When a Cr atom occupying a Ga lattice site in ordered Ga₀.₅Al₀.₅N [P3m1, no. 156] is calculated with r2SCAN with HSE06 band edges, the emission FWHM at room temperature for hole capture in charge state 0 is 0.58 eV.

We ran DFT (r2SCAN) on RbKZnPb [Amm2, no. 38] and found that its atomic volume is 38.6 Å³ per atom.

When NaNbAs2O7 [P1] is calculated with DFT (r2SCAN), the magnitude of e²qQ/h at the Nb site is 56.2 MHz and the highest pure quadrupole resonance frequency of niobium is 9.07 MHz.

When La₂CuFeO₆ [R-3, no. 148] (start: HSE06) is calculated with spin-polarised G0W0@HSE06 (with PBEsol+U's spin-orbit coupling added), the fundamental gap from one-shot GW on top of HSE06 including spin–orbit effects is 1.85 eV, the exchange splitting of the conduction band minimum from G0W0 on top of HSE06 including spin-orbit coupling is 1.70 eV and the offset of the lowest unoccupied d level above the conduction band edge from HSE06-based G₀W₀ including spin-orbit coupling is 0.00 eV.